crystal, symmetry, method, remark, result
Fe5Ni, "Cmmm, no. 65", r2SCAN, -, volume of the unit cell 139.4 Å³; number of atoms in the cell 12; volume per atom 11.62 Å³
K2Co2B2O7, P-31c, PBE+U, -, cell volume (26 atoms) 391.0 Å³
Be6GeO8, I-42m, r2SCAN, -, cell volume V (Z = 2) 234.0 Å³
InP, -, GFN1-xTB (tight binding), -, unit cell volume (8 atoms) 213.3 Å³
SnGeSi, P-3m1, PBEsol, -, volume of the unit cell 152.3 Å³; number of atoms in the cell 6
RuRhAl2, "P4/mmm, no. 123", MACE-MPA-0 (machine-learned potential), -, cell volume 54.13 Å³; number of formula units Z 1
Tl2UCl6, P21/c, r²SCAN+U, -, conventional cell volume (Z = 2) 597.8 Å³
MnSc2S2Se2, "P1, no. 1", SevenNet-l3i5 (machine-learned potential), -, unit-cell volume 195.1 Å³; number of atoms in the cell 7; volume per atom 27.88 Å³
Zn3CdHfO6, "R3m, no. 160", r2SCAN, -, "unit cell volume (hexagonal axes, 33 atoms) 435.9 Å³"
AgLaOS, "P4/nmm, no. 129", r²SCAN+D4, -, unit cell volume 148.6 Å³; number of formula units Z 2
InSbS2, "P4/mmm, no. 123", HSE06, -, volume of the unit cell 91.47 Å³; number of atoms in the cell 4; volume per atom 22.87 Å³
Ag3Al5, "Pmm2, no. 25", LDA, -, unit cell volume 126.6 Å³; number of formula units Z 1; volume per atom 15.83 Å³
La8P4Se3, "C2/m, no. 12", HSE06, -, unit cell volume (Z = 2) 880.2 Å³
PdAg, "Fd-3m, no. 227", LDA, -, volume of the conventional unit cell (Z = 16) 479.9 Å³
AlB2-type TiB2, "P6/mmm, no. 191", r2SCAN, -, unit cell volume (Z = 1) 25.53 Å³; volume per atom 8.511 Å³
ThC, "C2/m, no. 12", r2SCAN, -, volume of the unit cell 452.2 Å³; number of atoms in the cell 24; volume per atom 18.84 Å³
Sc2Sn, "Pnma, no. 62", r2SCAN, -, unit cell volume 275.8 Å³; number of formula units Z 4; volume per atom 22.98 Å³
Rb2TiBr4Cl2, "I4/mmm, no. 139", PBEsol, -, unit-cell volume (18 atoms) 540.1 Å³
Sc3GeTe2, "P-3m1, no. 164", WC, -, cell volume V (6 atoms) 140.7 Å³; volume per atom 23.45 Å³
Cu2TaO3, "P2/c, no. 13", r2SCAN, -, unit cell volume (72 atoms) 940.3 Å³; volume per atom 13.06 Å³
Cd2ZnS2Se, "P3m1, no. 156", PBE, -, volume of the conventional unit cell (6 atoms) 150.5 Å³
Ti4SiN2, "Cmcm, no. 63", r2SCAN, -, cell volume 338.2 Å³; number of atoms in the cell 28
MnTe, "Cmc21, no. 36", r2SCAN, -, unit cell volume (8 atoms) 252.3 Å³
Na4Sn2Si3O12, R-3c, r2SCAN, -, "unit cell volume (hexagonal axes, 126 atoms) 1555 Å³; volume per atom 12.34 Å³"
BaMn2N2, "I4/mmm, no. 139", r2SCAN, -, volume of the unit cell 145.5 Å³; number of formula units Z 2
BaLa2MgRu, "P4/mmm, no. 123", r2SCAN, -, volume of the conventional unit cell (Z = 1) 168.9 Å³
U2RuC2, I4/mmm, r2SCAN, doubtful, unit-cell volume 149.1 Å³; number of atoms in the cell 10; volume per atom 14.91 Å³
LiIrSi4, "I4/mcm, no. 140", r2SCAN, -, unit-cell volume 334.3 Å³; number of atoms in the cell 24
In2S, "P21/m, no. 11", PBEsol, -, volume of the conventional unit cell 143.3 Å³; number of atoms in the cell 6; volume per atom 23.88 Å³
VTaC2, P4/mmm, r2SCAN, -, conventional cell volume 40.70 Å³; number of atoms in the cell 4
low cristobalite (SiO2), -, PET-OMat-S (machine-learned potential), -, unit cell volume 183.8 Å³; number of atoms in the cell 12
CsNbO3, P4mm, OFR2, -, cell volume (5 atoms) 88.16 Å³